With r2SCAN+U, we obtain for double perovskite Ba2MnMoO6 a field gradient's asymmetry (Mo) of 0.00, a quadrupole coupling size (Mo) of 0.016 MHz, a highest NQR line (Mo) of 0.005 MHz, a field gradient Vzz (O) of 1.96 ×10²¹ V/m², a field gradient's asymmetry (O) of 0.00 and a quadrupole coupling size (O) of 1.21 MHz.
Calculations on HgK2O4Pb (P2/m) with DFT-r2SCAN yield a field gradient's asymmetry (Pb) of 0.98.
Calculations on AsAu2Ba6I3 (C2/m) with r2SCAN+rVV10 yield a field gradient's asymmetry (As) of 0.73.
With DFT-r2SCAN, we obtain for AlSn2Y5 (I4/mcm) a field gradient's asymmetry (Sn) of 0.74.
Calculations on spinel zinc gallate (Fd-3m) with DFT-r2SCAN yield a field gradient's asymmetry (O) of 0.00, a quadrupole coupling size (O) of 0.836 MHz and a highest NQR line (O) of 0.251 MHz.
With DFT-r2SCAN, we obtain for Hf6PtBi2 (P-62m) a field gradient's asymmetry (Bi) of 0.00.